Computed values

monoclinic Co3Ag2Cu2 [Cm, no. 8] / EAM (force field) / conventional cell volume: 187.0 Å³ / number of formula units Z: 2 / volume per atom: 13.35 Å³